DFT results

[DFT (r2SCAN)] WCoPt (Imm2, #44): elastic constant C11 = 447 GPa, elastic constant C12 = 219 GPa, elastic constant C13 = 135 GPa, elastic constant C22 = 367 GPa, elastic constant C23 = 250 GPa, elastic constant C33 = 458 GPa
[r2SCAN+D3(BJ)] AuAlSe2 (I-42d): average electron effective mass = 0.10 m_e